Simulation summary

Calculations on PtPd4Ta2 (space group #12) with r2SCAN yield a DOS at E_F of 0.49 per eV per atom.